Simulation summary

At the r²SCAN+U+rVV10 level, CsCr(NH3)6(ClO4)2Cl2 [No. 148] shows an average atomic basin volume of cesium from Bader analysis of 35.9 Å^3, an average atomic basin volume of chromium from Bader analysis of 8.4 Å^3, an average atomic basin volume of oxygen from Bader analysis of 17.1 Å^3, an average atomic basin volume of nitrogen from Bader analysis of 14.4 Å^3, an average atomic basin volume of hydrogen from Bader analysis of 3.4 Å^3 and an average atomic basin volume of chlorine from Bader analysis of 20.0 Å^3.

According to r²SCAN, germanium monosulfide (GeS) [No. 136] has an average atomic basin volume of germanium from Bader analysis of 17.5 Å^3 and an average atomic basin volume of sulfur from Bader analysis of 24.2 Å^3.

According to r²SCAN+U, Ho2Cu2O5 [No. 33] has an average atomic basin volume of holmium from Bader analysis of 13.1 Å^3, an average atomic basin volume of copper from Bader analysis of 11.2 Å^3 and an average atomic basin volume of oxygen from Bader analysis of 13.5 Å^3.

According to r²SCAN, Gd2Ag2SeS3 [No. 8] has an average atomic basin volume of silver from Bader analysis of 20.7 Å^3, an average atomic basin volume of gadolinium from Bader analysis of 16.7 Å^3, an average atomic basin volume of selenium from Bader analysis of 29.6 Å^3 and an average atomic basin volume of sulfur from Bader analysis of 26.8 Å^3.

According to r²SCAN, TiMnPd2 [I4/mmm] has an average atomic basin volume of titanium from Bader analysis of 10.2 Å^3, an average atomic basin volume of manganese from Bader analysis of 12.2 Å^3 and an average atomic basin volume of palladium from Bader analysis of 18.9 Å^3.

According to r²SCAN, Pd5ZnAl2 [I4/mmm] has an average atomic basin volume of palladium from Bader analysis of 18.3 Å^3, an average atomic basin volume of zinc from Bader analysis of 12.1 Å^3 and an average atomic basin volume of aluminum from Bader analysis of 5.5 Å^3.

At the r²SCAN level, Ti7MoN8 [No. 225] shows an average atomic basin volume of titanium from Bader analysis of 7.6 Å^3, an average atomic basin volume of molybdenum from Bader analysis of 11.5 Å^3 and an average atomic basin volume of nitrogen from Bader analysis of 11.0 Å^3.

At the r²SCAN+U level, RbPuF5 [No. 2] shows an average atomic basin volume of rubidium from Bader analysis of 25.7 Å^3, an average atomic basin volume of plutonium from Bader analysis of 15.2 Å^3 and an average atomic basin volume of fluorine from Bader analysis of 14.9 Å^3.

According to r²SCAN+U, CaSc2MoO6 [No. 1] has an average atomic basin volume of calcium from Bader analysis of 11.6 Å^3, an average atomic basin volume of scandium from Bader analysis of 8.6 Å^3, an average atomic basin volume of molybdenum from Bader analysis of 11.2 Å^3 and an average atomic basin volume of oxygen from Bader analysis of 13.8 Å^3.

At the r²SCAN level, TaNiP2 [No. 62] shows an average atomic basin volume of tantalum from Bader analysis of 12.5 Å^3, an average atomic basin volume of nickel from Bader analysis of 10.5 Å^3 and an average atomic basin volume of phosphorus from Bader analysis of 15.8 Å^3.

According to r²SCAN, Pd5Pt4In4 [I4/m] has an average atomic basin volume of palladium from Bader analysis of 16.5 Å^3, an average atomic basin volume of platinum from Bader analysis of 18.4 Å^3 and an average atomic basin volume of indium from Bader analysis of 14.4 Å^3.

According to r²SCAN+rVV10, C13H17N5OS2Zn [No. 2] has an average atomic basin volume of zinc from Bader analysis of 10.4 Å^3, an average atomic basin volume of carbon from Bader analysis of 9.4 Å^3, an average atomic basin volume of oxygen from Bader analysis of 15.7 Å^3, an average atomic basin volume of nitrogen from Bader analysis of 15.8 Å^3, an average atomic basin volume of hydrogen from Bader analysis of 6.0 Å^3 and an average atomic basin volume of sulfur from Bader analysis of 31.7 Å^3.

At the r²SCAN level, CePdSn [No. 189] shows an average atomic basin volume of cerium from Bader analysis of 21.5 Å^3, an average atomic basin volume of palladium from Bader analysis of 23.4 Å^3 and an average atomic basin volume of tin from Bader analysis of 25.2 Å^3.

At the r²SCAN+rVV10 level, C15H13Cl2NO2 [No. 2] shows an average atomic basin volume of carbon from Bader analysis of 9.7 Å^3, an average atomic basin volume of hydrogen from Bader analysis of 6.1 Å^3, an average atomic basin volume of oxygen from Bader analysis of 16.1 Å^3, an average atomic basin volume of nitrogen from Bader analysis of 12.7 Å^3 and an average atomic basin volume of chlorine from Bader analysis of 28.6 Å^3.

At the r²SCAN+rVV10 level, RbHg5Br11 [No. 12] shows an average atomic basin volume of rubidium from Bader analysis of 29.3 Å^3, an average atomic basin volume of mercury from Bader analysis of 23.7 Å^3 and an average atomic basin volume of bromine from Bader analysis of 35.1 Å^3.

According to r²SCAN+rVV10, BaYAgTe3 [No. 63] has an average atomic basin volume of silver from Bader analysis of 22.1 Å^3, an average atomic basin volume of barium from Bader analysis of 28.3 Å^3, an average atomic basin volume of yttrium from Bader analysis of 16.5 Å^3 and an average atomic basin volume of tellurium from Bader analysis of 41.8 Å^3.

At the r²SCAN+rVV10 level, K5CoPoO2 [P4/mmm] shows an average atomic basin volume of potassium from Bader analysis of 23.3 Å^3, an average atomic basin volume of cobalt from Bader analysis of 34.0 Å^3, an average atomic basin volume of polonium from Bader analysis of 66.5 Å^3 and an average atomic basin volume of oxygen from Bader analysis of 18.1 Å^3.

At the r²SCAN+rVV10 level, Ta2PtSe6 [No. 12] shows an average atomic basin volume of platinum from Bader analysis of 20.6 Å^3, an average atomic basin volume of tantalum from Bader analysis of 13.0 Å^3 and an average atomic basin volume of selenium from Bader analysis of 25.7 Å^3.

According to r²SCAN, Zr3Ni2PtZn3 [No. 189] has an average atomic basin volume of zirconium from Bader analysis of 14.3 Å^3, an average atomic basin volume of nickel from Bader analysis of 18.0 Å^3, an average atomic basin volume of platinum from Bader analysis of 21.9 Å^3 and an average atomic basin volume of zinc from Bader analysis of 14.8 Å^3.

At the r²SCAN level, TlLa2NpO8 [P2/m] shows an average atomic basin volume of thallium from Bader analysis of 18.4 Å^3, an average atomic basin volume of lanthanum from Bader analysis of 18.1 Å^3, an average atomic basin volume of neptunium from Bader analysis of 13.2 Å^3 and an average atomic basin volume of oxygen from Bader analysis of 13.7 Å^3.

According to r²SCAN, Li5AgS3 [C2/c] has an average atomic basin volume of lithium from Bader analysis of 3.6 Å^3, an average atomic basin volume of silver from Bader analysis of 22.3 Å^3 and an average atomic basin volume of sulfur from Bader analysis of 35.2 Å^3.

At the r²SCAN level, Mg2Cu4Al3 [Cmce] shows an average atomic basin volume of magnesium from Bader analysis of 6.3 Å^3, an average atomic basin volume of copper from Bader analysis of 22.2 Å^3 and an average atomic basin volume of aluminum from Bader analysis of 11.3 Å^3.

According to r²SCAN+rVV10, RbKTl2I8 [No. 82] has an average atomic basin volume of rubidium from Bader analysis of 28.9 Å^3, an average atomic basin volume of potassium from Bader analysis of 22.9 Å^3, an average atomic basin volume of thallium from Bader analysis of 25.3 Å^3 and an average atomic basin volume of iodine from Bader analysis of 52.7 Å^3.

At the r²SCAN level, Mg2NbCo5B2 [No. 127] shows an average atomic basin volume of magnesium from Bader analysis of 5.0 Å^3, an average atomic basin volume of niobium from Bader analysis of 13.8 Å^3, an average atomic basin volume of cobalt from Bader analysis of 14.0 Å^3 and an average atomic basin volume of boron from Bader analysis of 8.8 Å^3.